We ran DFT-r2SCAN on PdCuGa5 (space group C2/c) and found that its ωp is 4.26 eV, its vF,rms is 7.53 ×10⁵ m/s, its electrical resistivity times electron MFP is 21.6 ×10⁻¹⁶ Ω m², its ωp,min is 4.13 eV, its largest principal plasma frequency is 4.43 eV and its electrical resistivity times electron mean free path (ρ·λ) for transport along the best axis is 19.9 ×10⁻¹⁶ Ω m².

When Y₃LuCo₄ (space group Cm, No. 8) (under an applied pressure of 2.5 GPa) is calculated with r²SCAN+SOC, the mean atomic volume is 19.1 A^3/atom.

We ran r²SCAN shifted to the HSE06 gap on SrSnSi₃O₉ (space group P-6c2, No. 188) and found that its direct-transition absorption onset at α = 1 × 10⁴ cm⁻¹ is 6.88 eV, its calculated absorption onset relative to the band gap is 1.15 eV, its direct-transition absorption onset at α = 10 × 10⁴ cm⁻¹ is 7.33 eV, its direct-transition absorption coefficient α(589 nm) is 0.00 per μm and its theoretical maximum power conversion efficiency of a 0.5 μm thick solar cell from direct absorption is 0.0 %.

We ran DFT-r2SCAN on Ag₂Zn (space group P-3m1, No. 164) and found that its distance between the nearest silver and zinc atoms is 2.69 Å.

We ran r²SCAN+U on NaMnZr₂F₁₁ (100) (space group C2/m, No. 12) (terminated by half a layer of F, with F beneath, from the bulk band edges) and found that its E_vac − E_VBM is 7.77 eV.

We ran SevenNet-0 (machine-learned potential) on MgTi₃Fe₄ (space group R-3m, No. 166) and found that its mean atomic volume is 13.2 A^3/atom.

When interstitial Cs in Cs₂UO₂(P₂O₇) (space group Pmmn, No. 59) is calculated with DFT-HSE06 (remark: further charges may be stable), the (1+/0) CTL above the VBM is 3.47 eV and the donor ionization energy (1+/0) is 0.88 eV.

When BaCuMgF7 (space group P21/c) is calculated with DFT-r2SCAN (remark: without LO-TO splitting), the highest optical phonon frequency at Γ is 571 cm⁻¹.

We ran DFT-r2SCAN on UGeS (space group P4/nmm, No. 129) and found that its magnitude of e²qQ/h at the S site is 1.56 MHz and its highest ν_NQR(S) is 0.780 MHz.

We ran DFT-r2SCAN on the (101) surface of LaRh2Si2 (space group I4/mmm) (ending in half a plane of La over Rh) and found that its workfunction is 2.68 eV.

When Y₃Te₂S₂ (space group C2/m, No. 12) is calculated with r²SCAN+rVV10, the unscreened Drude plasma energy is 2.95 eV, the lowest bare plasma energy over all polarisations is 2.34 eV, the lowest volume plasmon energy Ep is 1.39 eV, the width of the transparency window above the plasmon is 0.66 eV, the solar absorptivity of the opaque material is 69 % and the daylight transmittance of a 10 nm film is 68 %.

We ran DFT-PBEsol on ordered Cd₀.₂₅Zn₀.₇₅Te (space group P-4m2, No. 115) (remark: doubtful) and found that its static relative permittivity is 11.7.